First-principles data

formula & space group & theory & result \\
\hline
CdAl2Te2Se2 & C2 & PET-OMat-S (machine-learned potential) & cell volume (14 atoms) 424.2 Å³ \\
Ga3AlO6 & #8 & r2SCAN & cell volume 203.4 Å³; number of formula units Z 2 \\